DFT results

SrPtBi₂ in Cmcm, orthorhombic was studied in r²SCAN+rVV10, where its energy above the convex hull equals 65 meV/atom, its E_coh equals 3.91 eV/atom, its DOS(EF) equals 0.32 per eV per atom, its bare electronic specific heat coefficient γ equals 3.04 mJ/(mol K²), its volumetric mass density equals 9.93 g/cc and its formation enthalpy with spin-orbit coupling equals -0.566 eV/atom.
La6Bi2Te3S in C2/m was studied in r²SCAN+rVV10, where its energy above the convex hull equals 33 meV/atom, its E_coh equals 5.17 eV/atom, its DOS(EF) equals 0.33 per eV per atom, its bare electronic specific heat coefficient γ equals 9.4 mJ/(mol K²), its volumetric mass density equals 6.94 g/cc and its formation enthalpy with spin-orbit coupling equals -1.743 eV/atom.
Within r²SCAN, Ni2PtIn in P4/mmm is found to have an energy above the convex hull of 85 meV/atom, an E_coh of 4.57 eV/atom, a DOS(EF) of 0.59 per eV per atom, a bare electronic specific heat coefficient γ of 5.52 mJ/(mol K²), a volumetric mass density of 12.72 g/cc and a formation enthalpy with spin-orbit coupling of -0.219 eV/atom.
Bi₄As₃S in Pm, monoclinic was studied in r²SCAN+rVV10, where its energy above the convex hull equals 73 meV/atom, its E_coh equals 2.86 eV/atom, its DOS(EF) equals 0.37 per eV per atom, its bare electronic specific heat coefficient γ equals 6.96 mJ/(mol K²), its volumetric mass density equals 8.41 g/cc and its formation enthalpy with spin-orbit coupling equals -0.015 eV/atom.
Sr₂Cu₃AgSb₄ in P4̄m2, tetragonal was studied in r²SCAN, where its energy above the convex hull equals 16 meV/atom, its E_coh equals 3.33 eV/atom, its DOS(EF) equals 0.32 per eV per atom, its bare electronic specific heat coefficient γ equals 7.5 mJ/(mol K²), its volumetric mass density equals 6.84 g/cc and its formation enthalpy with spin-orbit coupling equals -0.498 eV/atom.
V₅Mo₆Al in Cmmm, orthorhombic was studied in r²SCAN, where its energy above the convex hull equals 80 meV/atom, its E_coh equals 5.16 eV/atom, its DOS(EF) equals 0.81 per eV per atom, its bare electronic specific heat coefficient γ equals 22.9 mJ/(mol K²) and its volumetric mass density equals 8.13 g/cc.
Hf₄PSe₅ in C2/m, monoclinic was studied in r²SCAN, where its energy above the convex hull equals 36 meV/atom, its E_coh equals 5.62 eV/atom, its DOS(EF) equals 0.28 per eV per atom, its bare electronic specific heat coefficient γ equals 6.7 mJ/(mol K²), its volumetric mass density equals 8.42 g/cc and its formation enthalpy with spin-orbit coupling equals -1.469 eV/atom.
In₂Ga₄Sn₃ in C2/m, monoclinic was studied in r²SCAN, where its energy above the convex hull equals 123 meV/atom, its E_coh equals 2.76 eV/atom, its DOS(EF) equals 0.43 per eV per atom, its bare electronic specific heat coefficient γ equals 9.09 mJ/(mol K²), its volumetric mass density equals 6.73 g/cc and its formation enthalpy with spin-orbit coupling equals 0.123 eV/atom.
La₆AgSe₅ in C2/m, monoclinic was studied in r²SCAN+rVV10, where its energy above the convex hull equals 23 meV/atom, its E_coh equals 5.42 eV/atom, its DOS(EF) equals 0.58 per eV per atom, its bare electronic specific heat coefficient γ equals 16.4 mJ/(mol K²) and its volumetric mass density equals 6.48 g/cc.
SrY₄Ag₅ in P4/mmm, tetragonal was studied in r²SCAN, where its energy above the convex hull equals 18 meV/atom, its E_coh equals 3.56 eV/atom, its DOS(EF) equals 0.62 per eV per atom, its bare electronic specific heat coefficient γ equals 14.5 mJ/(mol K²) and its volumetric mass density equals 6.57 g/cc.
Sr2LuIrO6 in P21/c was studied in r²SCAN, where its energy above the convex hull equals 0.0 meV/atom, its E_coh equals 5.83 eV/atom, its DOS(EF) equals 0.32 per eV per atom, its bare electronic specific heat coefficient γ equals 7.5 mJ/(mol K²), its volumetric mass density equals 7.92 g/cc and its formation enthalpy with spin-orbit coupling equals -2.634 eV/atom.
Sc3AgGa3 in C2/m was studied in r²SCAN, where its energy above the convex hull equals 28 meV/atom, its E_coh equals 3.92 eV/atom, its DOS(EF) equals 0.66 per eV per atom, its bare electronic specific heat coefficient γ equals 10.92 mJ/(mol K²) and its volumetric mass density equals 5.52 g/cc.